formula & space group & method & result \\
\hline
body-centered cubic V & - & r2SCAN+rVV10 & cell volume V 26.32 Å³; number of atoms in the cell 2 \\
orthorhombic Zn$_4$Al & Cmmm & HSE06 & cell volume V (Z = 2) 170.7 Å³ \\
ScIn4N5 & Cmc21 & r²SCAN & cell volume V 613.2 Å³; number of formula units Z 4 \\
Ac4Sb3F3 & R-3m & r²SCAN & cell volume V (hexagonal axes, 30 atoms) 854.7 Å³ \\
orthorhombic Bi$_2$W$_2$O$_9$ & Pbcn & r²SCAN & cell volume V 707.2 Å³; number of formula units Z 4 \\
La2Zn2AlGa & Cm & PET-MAD-S 1.6 (machine-learned potential) & cell volume V 275.0 Å³; number of formula units Z 2 \\
MgHg5S2Te4 & P3m1 & LDA & cell volume V (12 atoms) 363.7 Å³; volume per atom 30.31 Å³ \\
KLaPo2 & P63/mmc & PET-MAD-S 1.6 (machine-learned potential) & cell volume V 323.1 Å³; number of atoms in the cell 8 \\
rhombohedral K$_2$ReCl$_2$F$_4$ & R$\bar{3}$ & r²SCAN & cell volume V (hexagonal axes) 1605 Å³; number of atoms in the cell 81 \\
Bi2CdO4 & C2/m & r2SCAN+rVV10 & cell volume V 236.2 Å³; number of formula units Z 2 \\
monoclinic Sr$_2$ZnI$_6$ & C2/m & r²SCAN & cell volume V 1606 Å³; number of formula units Z 4 \\
hexagonal InN & P$\bar{6}$m2 & WC & cell volume V (Z = 1) 26.78 Å³; volume per atom 13.39 Å³ \\
tetragonal Mg$_2$CdZn$_2$S$_5$ & I$\bar{4}$m2 & WC & cell volume V 433.9 Å³; number of formula units Z 2 \\
cubic Ni$_2$As & Fm$\bar{3}$m & HSE12 & cell volume V 156.1 Å³; number of atoms in the cell 12 \\
rhombohedral CsScSe$_2$ & R3m & N12 & cell volume V (hexagonal axes) 340.7 Å³; number of formula units Z 3; volume per atom 28.39 Å³ \\
tetragonal HfIn$_2$Tl & I$\bar{4}$m2 & HSE06 & cell volume V 181.7 Å³; number of atoms in the cell 8 \\